Crystal  Space group  Case  Theory  Remark  Result
KNdGeS4  P21  (001) surface  r2SCAN+rVV10  -  surface energy 0.25 J/m2
C18H28CuN6O10  P-1  -  r2SCAN+rVV10  -  electron density-of-states effective mass 9.6 mₑ; effective density of states in the conduction band at 300 K 7.5e+20 cm⁻³; gap to the next-higher conduction band in the same spin channel 0.10 eV; absolute energy difference between the majority- and minority-spin conduction band edges 0.00 eV; effective hole mass for density of states calculations 10 mₑ; valence-band effective DOS at 300 K 8.4e+20 cm⁻³
In2UO6  P321  -  r2SCAN  -  E_form -2.42 eV atom⁻¹
Sr2CuTaO6  Fm-3m  -  r2SCAN  -  distance between the nearest copper and oxygen atoms 1.97 Å; distance between the nearest tantalum and oxygen atoms 1.97 Å; distance between the nearest strontium and oxygen atoms 2.78 Å
RbP15  P-1  -  r2SCAN+rVV10  -  electron effective mass m* 1.10 mₑ
Cu2AgSn4  R-3m  -  r2SCAN  metallic, and in good metals electrons carry most of the heat  ratio of bulk to shear moduli (K/G) 2.91; P-wave velocity VP 3.71 km s⁻¹; speed of sound (transverse waves) 1.80 km s⁻¹; average elastic wave velocity vm 2.03 km s⁻¹; T_Debye 217 K; theoretical minimum κL 0.53 W/m·K
Cd2ZnO3  Imm2  -  r2SCAN  -  E_form -1.31 eV atom⁻¹
Na2BaCeSe4  P2/m  -  r2SCAN+rVV10  -  calculated Eg (direct) 0.83 eV
gallium(II) oxide (GaO)  P4_12_12  -  r2SCAN  -  specific heat (300 K) 0.455 J/(g K)
BaSrAuGe3  Fmmm  -  r2SCAN  -  number of electrons in occupied 4p states per Ge atom 3.4; germanium 4p band centre (filled states only, Fermi level at zero) -2.92 eV
Cs2NaScBi2  Ibam  -  r2SCAN+rVV10  -  absolute value of eQV_zz/h at the sodium nucleus 1.97 MHz; highest-frequency Na NQR line 1.13 MHz; scandium electric field gradient (Vzz) -1.98 ×10²¹ V/m²; ηQ(Sc) 0.38; absolute value of eQV_zz/h at the scandium nucleus 10.5 MHz; highest-frequency Sc NQR line 2.22 MHz
strontium magnesium tetrafluoride (SrMgF4)  Cmc2_1  holes  HSE06+SOC  The holes are so heavy that they may hop rather than move in bands, which the calculation assumes  max. power factor/τ (T = 300 K) 16 ×10¹⁰ W/(m K² s); max. power factor/τ (T = 600 K) 18 ×10¹⁰ W/(m K² s); max. power factor/τ (T = 900 K) 17 ×10¹⁰ W/(m K² s)
CsKAgSeBr  Cmc2_1  -  r2SCAN+rVV10  -  density ρ 4.34 g/cm3; ΔE vs. competing phases 48 meV per atom; cohesive energy (E_coh) 3.06 eV atom⁻¹
Bi2PdO5  Pnma  -  r2SCAN  -  splitting of the top two valence bands 0.00 eV
Sr3Fe2CuO8  Pmmm  -  WC  -  density of electronic states g(E) within roughly 0.4 eV on either side of the Fermi level 0.248 states/eV per atom; spin polarization near EF -34.69 %; maximum spin magnetic moment on a single atom 3.003 μ_B
C10H12Cl4CoN2  P-1  -  r2SCAN+rVV10 shifted to the HSE06 gap  -  refractive index (589 nm, 40° from c) 1.59; index of refraction at 589 nm along a principal axis tilted 34° from b 1.76; n(589 nm) at 12° from the a axis 1.78
SrAg2GeS4  I222  -  r2SCAN  -  E_form -0.89 eV atom⁻¹
ScAuZn11  C2/m  -  r2SCAN  -  elastic stiffness C46 2.4 GPa
tetragonal ZnSiAs2(100) with a cubic ZnSe(100) overlayer, coincidence cell 3  -  -  r2SCAN+rVV10  not checked against measurements  Ev(ZnSe) - Ev(ZnSiAs2) -0.41 eV; Ec(ZnSe) - Ec(ZnSiAs2) 0.04 eV
CsFSA (CsNS2O4F2)  P2_1/c  -  r2SCAN  -  number of electrons in occupied 2p states per O atom 4.8; centroid of the occupied O 2p PDOS (E_VBM = 0) -2.47 eV; number of electrons in occupied 2p states per F atom 5.4; centroid of the occupied F 2p PDOS (E_VBM = 0) -4.67 eV
TiWAl10  P312  -  PBEsol  -  cell volume per atom 15.5 Å3/atom
BeSnAsP  Cc  -  r2SCAN+rVV10  -  density ρ 4.65 g/cm3; ΔE vs. competing phases 2 meV per atom; cohesive energy (E_coh) 3.76 eV atom⁻¹
BeCN2  I-4m2  -  r2SCAN  -  Kurtz–Perry effective second-harmonic generation coefficient dKP 0.74 pm/V; max. d_SHG (all polarizations parallel) 1.02 pm/V; Miller's ratio 0.048 pm/V
Ba3Ag9Al2  Immm  -  r2SCAN  -  aluminum electric field gradient (Vzz) 2.46 ×10²¹ V/m²; ηQ(Al) 0.17; absolute value of eQV_zz/h at the aluminum nucleus 8.71 MHz; highest-frequency Al NQR line 2.60 MHz